Calculated properties

With r2SCAN, we obtain for rhombohedral In3BP2As2 in R3m a unit-cell volume (hexagonal axes) of 564.1 Å³ and a number of atoms in the cell of 24.
With PBEsol, we obtain for tetragonal SrMg2Ir2 in I4/mmm a unit-cell volume (Z = 2) of 208.6 Å³ and a volume per atom of 20.86 Å³.
Calculations on tetragonal CoMn2N2 in I4/mmm with r2SCAN yield a unit-cell volume of 99.90 Å³ and a number of formula units Z of 2.
Calculations on monoclinic Cu2Ta4O11 in P21/c with r²SCAN+U yield a unit-cell volume (68 atoms) of 836.4 Å³.
With LDA, we obtain for BaHgAs in P-6m2 a unit-cell volume (3 atoms) of 84.30 Å³.
Calculations on triclinic Sn2Si2SSe7 in P1 with PET-MAD-S 1.6 (machine-learned potential) yield a unit-cell volume (12 atoms) of 342.6 Å³.
With r2SCAN, we obtain for rhombohedral NaFeO3 in R-3c (remark: not the ground state) a unit-cell volume (hexagonal axes, 30 atoms) of 285.2 Å³.
With r2SCAN, we obtain for orthorhombic Sc4SnSiO4 in Cmmm a unit-cell volume (20 atoms) of 327.6 Å³.
Calculations on tetragonal Fe12B4As3 in P42/mmc with r2SCAN yield a unit-cell volume of 416.5 Å³ and a number of formula units Z of 2.
With r2SCAN, we obtain for monoclinic Y4NiO7 in C2/m a unit-cell volume (Z = 2) of 305.5 Å³ and a volume per atom of 12.73 Å³.
Calculations on tetragonal LaBiV2O8 in I-4m2 with PBEsol yield a unit-cell volume of 350.6 Å³ and a number of atoms in the cell of 24.
Calculations on triclinic PCl2 in P-1 with vdW-DF-C09 yield a unit-cell volume of 145.9 Å³ and a number of atoms in the cell of 6.
With PBEsol, at 300 K with vibrations, on the crystal relaxed again in that, we obtain for In in I4/mmm a unit-cell volume of 52.48 Å³ and a number of atoms in the cell of 2.
With r2SCAN, we obtain for cubic Ni2InO4 in Fd-3m a unit-cell volume of 612.1 Å³ and a number of formula units Z of 8.
Calculations on Cu2O in Pn-3m with PET-OMAD-S (machine-learned potential) yield a unit-cell volume of 75.40 Å³ and a number of atoms in the cell of 6.
Calculations on LiAgIn2Se4 in Ama2 with SevenNet-0 (machine-learned potential) yield a unit-cell volume of 902.6 Å³ and a number of atoms in the cell of 32.
With PBEsol, we obtain for hexagonal Tm2In in P63/mmc a unit-cell volume of 164.0 Å³, a number of atoms in the cell of 6 and a volume per atom of 27.34 Å³.
With r²SCAN+U, we obtain for K2NiF5 in Pnma a unit-cell volume of 452.2 Å³, a number of formula units Z of 4 and a volume per atom of 14.13 Å³.
Calculations on tetragonal Mg4Zn5V6O24 in I-4 with HSE06 yield a unit-cell volume of 893.9 Å³, a number of formula units Z of 2 and a volume per atom of 11.46 Å³.
With r2SCAN, we obtain for NiZr3SbTe5 in P-1 a unit-cell volume (Z = 2) of 603.2 Å³.
With r²SCAN+rVV10, we obtain for Bi2S2BrCl in Pmm2 a unit-cell volume (6 atoms) of 174.2 Å³.
Calculations on tetragonal Rb2Zn2P2Cl in I4/mmm with PBEsol yield a unit-cell volume of 333.3 Å³ and a number of formula units Z of 2.
Calculations on gray tin (tin) with PBE yield a unit-cell volume (8 atoms) of 294.8 Å³ and a volume per atom of 36.84 Å³.
Calculations on tetragonal Lu2AuO2 in I4/mmm with r2SCAN yield a unit-cell volume of 165.6 Å³, a number of formula units Z of 2 and a volume per atom of 16.56 Å³.